Formula	Space group	Theory	Remark	Result
ZnSn2O5	C2/c	r²SCAN	-	cell volume V 444.5 Å³; number of atoms in the cell 32
HgW2Cl6	Fm-3m	r²SCAN+rVV10	-	cell volume V (36 atoms) 911.9 Å³; volume per atom 25.33 Å³
ZrW2CrMo2N6	P312	GGA-PBEsol	-	unit-cell volume (12 atoms) 119.2 Å³
Co2PtNi	P4/mmm	EAM (force field)	-	conventional cell volume 46.87 Å³; number of atoms in the cell 4; volume per atom 11.72 Å³
TiSn4O6	P-42_1c	r²SCAN	-	conventional cell volume 867.7 Å³; number of atoms in the cell 44
NaMnAsO4	Pnma	GGA-PBE	not the ground state	unit cell volume 369.7 Å³; number of atoms in the cell 28
SrWN2	P6_3/mmc	r²SCAN	-	unit cell volume (8 atoms) 98.24 Å³
CaIn2Bi	P4mm	r²SCAN+rVV10	-	unit cell volume (Z = 1) 112.6 Å³
rutile vanadium dioxide	P4_2/mnm	r²SCAN	-	unit cell volume (Z = 2) 58.35 Å³
Ba8ZrTi7O24	I4mm	r²SCANh	-	unit-cell volume 1047 Å³; number of formula units Z 2
barium zirconium sulfide (BaZrS3)	C2/m	PET-OMAD-S (machine-learned potential)	-	volume of the unit cell (Z = 4) 496.6 Å³; volume per atom 24.83 Å³
GeSn2SiO8	Imm2	MACE-MPA-0 (machine-learned potential)	-	unit-cell volume (24 atoms) 257.5 Å³